Computed values

rev-vdW-DF2 gives Mg₂Ge₅ZnO₈ [P4mm] (at 1 GPa) a V/N of 13.7 A^3/atom.

DFT (r2SCAN) predicts that TaWMo₂ [Imm2] has a mean Bader effective charge QB of Ta of 0.69 e, a mean Bader effective charge QB of W of -0.34 e and a mean Bader effective charge QB of Mo of -0.17 e.